Simulation summary

SrCd2Al3 (#191) / optB88-vdW / unit cell volume (6 atoms) 140.1 Å³ / volume per atom 23.36 Å³
Rb2NaMnO4 (#11) / r2SCAN+U / unit cell volume 276.8 Å³ / number of atoms in the cell 16
Pb3In2Br8 (#12) / r2SCAN+rVV10 / unit cell volume 994.0 Å³ / number of formula units Z 2 / volume per atom 38.23 Å³
TiNi2Pt (#225) / PBEsol / unit cell volume (16 atoms) 202.7 Å³ / volume per atom 12.67 Å³
Sc2InGaS6 (#8) / SevenNet-l3i5 (machine-learned potential) / unit cell volume 446.3 Å³ / number of formula units Z 2 / volume per atom 22.31 Å³
Li9BN4 (#10) / r²SCAN / unit cell volume (14 atoms) 134.8 Å³
L12 yttrium trialuminide / PET-OMAD-S (machine-learned potential) / unit cell volume 75.40 Å³ / number of formula units Z 1 / volume per atom 18.85 Å³
La4TeSe2S5 (#1) / PET-OMAD-S (machine-learned potential) / unit cell volume 296.2 Å³ / number of atoms in the cell 12
HfWTi3C5 (R3m) / PBEsol / unit cell volume (hexagonal axes) 312.9 Å³ / number of atoms in the cell 30
CZTS (Cu2ZnSnS4) (#82) / PBEsol / unit cell volume (16 atoms) 310.5 Å³
Ba2NiZnAs2 (#187) / r2SCAN+rVV10 / unit cell volume (Z = 1) 150.0 Å³ / volume per atom 25.00 Å³
tin dioxide (SnO2) (#164) / SevenNet-l3i5+D3(BJ) (machine-learned potential) / unit cell volume (Z = 1) 39.99 Å³ / volume per atom 13.33 Å³